With PBE+D3(BJ), we obtain for monoclinic BiSb₃STe₅ (space group Cm) a cell volume (Z = 2) of 610.8 Å³.